Task: estimate the r²SCAN result for Au6Ba2La (space group P6/mmm, #191).
Answer: quadrupole coupling size (La) 16.7 MHz and highest NQR line (La) 3.58 MHz

Task: estimate the r²SCAN result for Ni10SrZr (space group Pmmm, #47).
Answer: quadrupole coupling size (Zr) 38.7 MHz and highest NQR line (Zr) 11.5 MHz

Task: estimate the r²SCAN result for Hf2PdTa (space group P4/mmm, #123).
Answer: quadrupole coupling size (Ta) 2150 MHz, highest NQR line (Ta) 461 MHz, field gradient Vzz (Pd) -8.54 ×10²¹ V/m², field gradient's asymmetry (Pd) 0.00, quadrupole coupling size (Pd) 136 MHz and highest NQR line (Pd) 40.9 MHz

Q: What does r²SCAN give for Ag6InSr2Zn (space group C2/m, #12)?
A: The quadrupole coupling size (Zn) is 17.0 MHz, the highest NQR line (Zn) is 5.00 MHz, the field gradient Vzz (In) is 8.30 ×10²¹ V/m², the field gradient's asymmetry (In) is 0.42, the quadrupole coupling size (In) is 155 MHz and the highest NQR line (In) is 25.4 MHz.

Task: estimate the r²SCAN+U+rVV10 result for Br6NiRbRh (space group P312, #149).
Answer: quadrupole coupling size (Ni) 1.94 MHz, highest NQR line (Ni) 0.968 MHz, field gradient Vzz (Rh) 1.14 ×10²¹ V/m², field gradient's asymmetry (Rh) 0.00, field gradient Vzz (Br) 32.9 ×10²¹ V/m² and field gradient's asymmetry (Br) 0.92

Task: estimate the r²SCAN result for NbNi6Al (space group P-6m2).
Answer: quadrupole coupling size (Al) 0.464 MHz and highest NQR line (Al) 0.139 MHz

Q: What does r²SCAN+rVV10 give for Ag3Cl4Cs (space group Cmmm, #65)?
A: The quadrupole coupling size (Cl) is 16.5 MHz and the highest NQR line (Cl) is 9.47 MHz.

Task: estimate the r²SCAN result for Sc6MnIn2 (space group P-62m).
Answer: quadrupole coupling size (In) 353 MHz and highest NQR line (In) 58.9 MHz

Task: estimate the r²SCAN result for B6ScTi2 (space group P6/mmm, #191).
Answer: quadrupole coupling size (Ti) 15.0 MHz, highest NQR line (Ti) 3.21 MHz, field gradient Vzz (B) 0.41 ×10²¹ V/m², field gradient's asymmetry (B) 0.88, quadrupole coupling size (B) 0.403 MHz and highest NQR line (B) 0.226 MHz

Task: estimate the r²SCAN result for AlCo2Sc (space group P4/mmm, #123).
Answer: quadrupole coupling size (Co) 22.0 MHz, highest NQR line (Co) 4.35 MHz, field gradient Vzz (Al) 1.81 ×10²¹ V/m², field gradient's asymmetry (Al) 0.00, quadrupole coupling size (Al) 6.41 MHz and highest NQR line (Al) 1.92 MHz

Q: What does r²SCAN give for LaNbO6Sr2 (space group P2_1/c, #14)?
A: The quadrupole coupling size (La) is 27.1 MHz, the highest NQR line (La) is 5.57 MHz, the field gradient Vzz (Nb) is 2.14 ×10²¹ V/m², the field gradient's asymmetry (Nb) is 0.78, the quadrupole coupling size (Nb) is 16.5 MHz and the highest NQR line (Nb) is 2.61 MHz.

Q: What does r²SCAN+rVV10 give for C14H10BrNO2 (space group Cc)?
A: The quadrupole coupling size (Br) is 554 MHz and the highest NQR line (Br) is 277 MHz.

Task: estimate the r²SCAN result for F7HfLu (space group P2_1, #4).
Answer: quadrupole coupling size (Hf) 438 MHz and highest NQR line (Hf) 85.1 MHz

Task: estimate the r²SCAN+U result for Br3Ce3O6Ta (space group P6_3/m, #176).
Answer: quadrupole coupling size (O) 0.812 MHz, highest NQR line (O) 0.225 MHz, field gradient Vzz (Br) -7.23 ×10²¹ V/m², field gradient's asymmetry (Br) 0.60, quadrupole coupling size (Br) 54.0 MHz and highest NQR line (Br) 28.6 MHz

Task: estimate the r²SCAN result for IrPtScZn (space group Pmmm, #47).
Answer: quadrupole coupling size (Zn) 4.50 MHz and highest NQR line (Zn) 1.35 MHz

Task: estimate the r²SCAN+U result for AgCo4Cu3O12 (space group Im-3, #204).
Answer: quadrupole coupling size (O) 6.77 MHz and highest NQR line (O) 2.02 MHz